GdGa<sub>2</sub> (space group P6/mmm, No. 191) was studied in r2SCAN meta-GGA, where its unit cell volume (Z = 1) equals 63.84 Å³.
ZrSiTe (space group P4/nmm, No. 129) was studied in DFT (PBEsol), where its unit cell volume (6 atoms) equals 125.1 Å³.
MgZn<sub>2</sub>S<sub>2</sub>Se (space group P3m1, No. 156) was studied in DFT (PBE), where its unit cell volume (Z = 1) equals 133.5 Å³.
Within r2SCAN meta-GGA, TiTaSbO6 (space group P-31c) is found to have a unit cell volume of 224.3 Å³, a number of formula units Z of 2 and a volume per atom of 12.46 Å³.
Within HSE06 hybrid DFT, sulvanite-type Cu<sub>3</sub>NbTe<sub>4</sub> is found to have a unit cell volume of 218.3 Å³ and a number of formula units Z of 1.
Within DFT-LDA, SnO<sub>2</sub> (space group P3<sub>2</sub>21, No. 154) is found to have a unit cell volume of 138.8 Å³, a number of formula units Z of 3 and a volume per atom of 15.42 Å³.
Within r2SCAN+D3, Ba<sub>2</sub>GaSe<sub>4</sub> (space group P2<sub>1</sub>/c, No. 14) is found to have a unit cell volume of 1704 Å³ and a number of atoms in the cell of 56.
TiWS4 (space group P-3m1) was studied in r2SCAN+rVV10, where its unit cell volume equals 1332 Å³ and its number of formula units Z equals 12.
Zr2FeAu3 (space group R-3m) was studied in DFT (PBEsol) (remark: doubtful), where its unit cell volume (hexagonal axes, 18 atoms) equals 310.4 Å³ and its volume per atom equals 17.25 Å³.
Within r2SCAN+U, Cs2CrO3 (space group C2/c) is found to have a unit cell volume of 467.5 Å³ and a number of atoms in the cell of 24.
NbRh2Sn (space group I4/mmm) was studied in r2SCAN meta-GGA, where its unit cell volume (8 atoms) equals 128.9 Å³.
Within r2SCAN meta-GGA, TiCrSi2 (space group P4/mmm) is found to have a unit cell volume (Z = 1) of 53.04 Å³.